Calculated properties

ZnSe₂·5H₂O [P2₁, no. 4]
functional: r2SCAN+rVV10
unit-cell volume: 697.7 Å³
number of formula units Z: 4
volume per atom: 9.690 Å³

CoPd [P4/mmm, no. 123]
functional: LDA
unit-cell volume (Z = 1): 24.63 Å³

As₂CsTa [I4̄2d, no. 122]
functional: r2SCAN+rVV10
unit-cell volume (Z = 4): 589.8 Å³
volume per atom: 36.86 Å³

Ga₆Ru₅ [Immm, no. 71]
functional: r²SCAN
unit-cell volume: 316.1 Å³
number of formula units Z: 2

Ca3Bi6Te2Cl8 [C2/m]
functional: r2SCAN+rVV10
unit-cell volume: 1196 Å³
number of atoms in the cell: 38

Co₂Cu₂MgY [Imm2, no. 44]
functional: r²SCAN
unit-cell volume (12 atoms): 177.2 Å³

GeO₂ [P4₃2₁2, no. 96]
functional: GGA-PBE
unit-cell volume: 189.7 Å³
number of formula units Z: 4

AgAuBi2O4 [C2/m]
functional: HSE
unit-cell volume (16 atoms): 295.8 Å³

rock salt CaSe
functional: LDA
unit-cell volume: 195.3 Å³
number of atoms in the cell: 8

Ag₂CaP₂Sr [P3̄m1, no. 164]
functional: r²SCAN
unit-cell volume: 132.4 Å³
number of formula units Z: 1

Al₂As₃In [I4̄m2, no. 119]
functional: r²SCAN
unit-cell volume: 295.0 Å³
number of formula units Z: 2

MgO2 [Pa-3]
functional: AM05
unit-cell volume (Z = 4): 114.0 Å³

Ge₂Lu₂Te₇ [C2/m, no. 12]
functional: GGA-PBEsol
unit-cell volume: 755.7 Å³
number of formula units Z: 2
volume per atom: 34.35 Å³

Ta4Ge [C2]
functional: r²SCAN
unit-cell volume (Z = 24): 2132 Å³
volume per atom: 17.77 Å³

crednerite CuMnO₂
functional: r²SCAN
unit-cell volume (Z = 2): 91.68 Å³

AlF₆La [R3̄m, no. 166]
functional: GGA-PBEsol
unit-cell volume (hexagonal axes, 24 atoms): 273.8 Å³
volume per atom: 11.41 Å³

GaS₄Tl₃ [I422, no. 97]
functional: r²SCAN
unit-cell volume: 407.4 Å³
number of formula units Z: 2
volume per atom: 25.46 Å³

CrFe2Rh9 [P4/mmm]
functional: r²SCAN
unit-cell volume: 162.0 Å³
number of formula units Z: 1
volume per atom: 13.50 Å³

CsF₆RbTe [P3, no. 143]
functional: SevenNet-l3i5 (machine-learned potential)
unit-cell volume: 180.8 Å³
number of formula units Z: 1
volume per atom: 20.09 Å³

ordered Sr₀.₅Ca₁.₅RhAgN [Fmmm, no. 69]
functional: vdW-DF2
unit-cell volume (40 atoms): 856.2 Å³

Hf₃Ir₆Mg₂Mn [Immm, no. 71]
functional: PET-OMat-S (machine-learned potential)
unit-cell volume: 388.9 Å³
number of formula units Z: 2

scheelite F₄GdLi
functional: revPBE+D3
unit-cell volume: 304.8 Å³
number of atoms in the cell: 24

GaLuSe₅Sr₂ [Cmc2₁, no. 36]
functional: r²SCAN
unit-cell volume (36 atoms): 963.7 Å³

RuTa₈ [I4/mmm, no. 139]
functional: r²SCAN
unit-cell volume: 314.9 Å³
number of atoms in the cell: 18
volume per atom: 17.49 Å³